Ga2Mg2S2Se3 [P-3m1], free-standing 2D crystal, 2-layer slab / rVV10 / energy of cleavage: 0.3 J/m2
Nb3Se2 [I4/mmm], free-standing 2D crystal, 2-layer slab / LDA / energy of cleavage: 0.2 J/m2
O3Sn2 [C2/m], free-standing 2D crystal, 2-layer slab / r2SCAN+D3(BJ)-ATM / energy of cleavage: 0.3 J/m2
CaI6Th [C2/m], free-standing 2D crystal, 3-layer slab / r2SCAN+D3(BJ) / energy of cleavage: 0.2 J/m2